Calculated properties

compound	space group	case	theory	result
Al1 In1 O6 Y2	Cm	-3% biaxial strain in the (100) plane, other dimensions held	HSE	nearest-neighbor distance averaged over all atoms 1.957 Å; min. O–1NN distance 1.803 Å; maximum first-shell bond length around oxygen 2.294 Å
As2 Ni2 Zr1	I4/mmm	on the lattice of ZrNi2P2	r²SCAN	nearest-neighbor distance averaged over all atoms 2.336 Å; average distance from the As site to its 5 nearest neighbors 2.226 Å
I1 Te2	C2/m	+6.75% shear strain between [001] and [010]	HSE06+D3	nearest-neighbor distance averaged over all atoms 2.917 Å; min. Te–1NN distance 2.801 Å; maximum first-shell bond length around tellurium 3.073 Å
La1 Mg1 Ni2 P2 (112̄0)	P3̄m1	4.0 Å film	r²SCAN	nearest-neighbor distance averaged over all atoms 2.387 Å; slab thickness d between the centres of the outermost atoms 2.998 Å; min. internuclear distance 2.228 Å